Calculated properties

Cd1 Na2 Pb1 (F-43m, no. 216) by WC => cell volume (Z = 4) 398.5 Å³, volume per atom 24.91 Å³
Cu3 Mo3 Rh2 (R32, no. 155) by HSE06 hybrid DFT => unit-cell volume (hexagonal axes, 24 atoms) 331.4 Å³
Cu3 O4 Zn1 (Pmmm, no. 47) by DFT (PBEsol) => conventional cell volume 74.14 Å³, number of formula units Z 1
Ag2 B2 S2 Se1 Te1 (C2, no. 5) by r2SCAN meta-GGA => unit cell volume 296.4 Å³, number of formula units Z 2
Hf1 Mn1 Pt1 Rh1 (F-43m, no. 216) by PET-OMat-S (machine-learned potential) => cell volume V 261.4 Å³, number of formula units Z 4, volume per atom 16.33 Å³
Ca1 Ge2 O6 Sr1 (P4/mmm, no. 123) by SevenNet-0 (machine-learned potential) => unit cell volume 111.9 Å³, number of formula units Z 1, volume per atom 11.19 Å³
Ag12 Nb1 Sb2 Zr1 (I4/mmm, no. 139) by r2SCAN meta-GGA => unit cell volume (Z = 2) 603.3 Å³
LaIrGa3 (Fmm2) by r2SCAN meta-GGA => unit cell volume (Z = 4) 398.1 Å³
Ta4Nb4MnFe (Cmmm) by r2SCAN meta-GGA => volume of the unit cell (20 atoms) 327.4 Å³
Cd2 S1 Te3 Zn2 (Pm, no. 6) by PET-OMat-S (machine-learned potential) => cell volume 242.8 Å³, number of formula units Z 1
F1 H3 Hg1 Mg1 (Amm2, no. 38) by PET-MAD-S 1.6 (machine-learned potential) => unit cell volume 143.7 Å³, number of formula units Z 2
chalcopyrite CdSnAs₂ (I-42d, no. 122) by PBE+D3 => cell volume 454.6 Å³, number of formula units Z 4, volume per atom 28.41 Å³